AuNa3O in Pm-3m, no. 221
functional: r²SCAN with spin-orbit coupling
VB-edge spin splitting Δv from r2SCAN: 0.000 meV
r2SCAN-calculated Rashba SOC parameter α of the VB edge: 0.00 eV Å
CB-edge spin splitting Δc from r2SCAN: 0.000 meV
Rashba coupling strength αR at the bottom of the conduction band in r2SCAN: 0.00 eV Å
r2SCAN VBM valley splitting: 0.000 meV

BiTeI in Pnma, no. 62
functional: r²SCAN with spin-orbit coupling
VB-edge spin splitting Δv from r2SCAN: 0.000 meV
r2SCAN-calculated Rashba SOC parameter α of the VB edge: 0.00 eV Å
CB-edge spin splitting Δc from r2SCAN: 0.000 meV
Rashba coupling strength αR at the bottom of the conduction band in r2SCAN: 0.00 eV Å
r2SCAN VBM valley splitting: 0.000 meV